At the DFT (LDA) level, Ca2Rh3P in R-3m shows a density of electronic states g(E) within roughly 0.2 eV on either side of the Fermi level of 0.513 states/eV per atom.

According to r2SCAN+rVV10 with HSE06 band edges, R-3m KPrO2(10-14) on Pnma P2O5(100) (remark: 4f levels left out) has a band offset VBM(KPrO2) − VBM(P2O5) of 6.07 eV and a band offset CBM(KPrO2) − CBM(P2O5) of 3.49 eV.

At the HSE06+SOC level, electron carriers in rhombohedral Bi3SbTe6 in No. 166 shows a peak relaxation-time-normalized power factor at room temperature of 6.3 ×10¹⁰ W/(m K² s), a peak relaxation-time-normalized power factor at 600 K of 12 ×10¹⁰ W/(m K² s) and a peak relaxation-time-normalized power factor at 900 K of 26 ×10¹⁰ W/(m K² s).

At the DFT-r2SCAN level, a statistically disordered mixed crystal of Co0.5Cr0.5Si in No. 198 shows a mixing energy per atom (ΔE_mix) of 40.3 meV per atom, an Ω (regular solution model) of 0.323 eV per shared site, a net spin moment m_s of 0.26 μB/atom, a crystallographic density D_x of 6.06 g/cm³ and a relative volume of mixing ΔV_mix/V_Vegard of 0.4 %.

At the r2SCAN+SOC level, orthorhombic BaCuScTeSe2 in No. 63 (remark: The undoped crystal's own electrons and holes change the coefficient by 10 μV/K or more up to 10¹⁸ per cm³ at 600 K and up to 10¹⁹ at 900 K, and the second set's often at heavier doping and lower temperature too. Those values hang on the gap, and on giving electrons and holes the same relaxation time. r2SCAN usually makes a gap too narrow. HSE06 gives these bands a gap of 0.93 eV) shows a 300 K thermoelectric power (TEP) without doping of 276 μV/K, a 600 K thermoelectric power (TEP) without doping of 120 μV/K and a 900 K thermoelectric power (TEP) without doping of 71 μV/K.

According to DFT-r2SCAN, trigonal Tl3DyAs2O6 in No. 164 has a mean atomic volume of 18.4 Å³ per atom.

At the r2SCAN+rVV10 with HSE06 band edges level, Sb on Te's site in In2MoO4(TeO3)2 in P21/c (site 4e at 0.19 0.19 0.47, in the growth that favours it most) shows an energy of formation for net charge +1 with the electron chemical potential at the VBM of -0.85 eV, an energy of formation for net charge 0 with the electron chemical potential at the VBM of 1.45 eV and an energy of formation for net charge -1 with the electron chemical potential at the VBM of 3.12 eV.

According to DFT-r2SCAN, CaAgO2 in Cmme has an imaginary part of the dielectric constant due to interband transitions at 0.5 eV of 20, an imaginary part of the dielectric constant due to interband transitions at 0.75 eV of 4.8, an imaginary part of the dielectric constant due to interband transitions at 1 eV of 2.8, an imaginary part of the dielectric constant due to interband transitions at 1.25 eV of 2.1, an imaginary part of the dielectric constant due to interband transitions at 1.5 eV of 3.6 and an imaginary part of the dielectric constant due to interband transitions at 2 eV of 6.1.